Calculated properties

the RPA on the volume (on r²SCAN's orbitals) predicts that BaIn₆ [#65] has a RPA equilibrium volume of 29.19 Å³/atom.